Simulation summary

r2SCAN+rVV10 gives Ta2CSb2 (#166) a Sb quadrupolar asymmetry parameter η_Q of 0.00, a magnitude of the Sb quadrupole coupling constant of 434 MHz and a maximum antimony nuclear quadrupole resonance (NQR) frequency of 130 MHz. r2SCAN+U predicts that double perovskite MoFeCa2O6 has a Ca quadrupolar asymmetry parameter η_Q of 0.33 and a Fe quadrupolar asymmetry parameter η_Q of 0.15.